CoAl5 [Pmmm]; EAM (force field); lowest Γ-point phonon frequency excluding acoustic modes (imaginary reported as negative) 93.80 cm^-1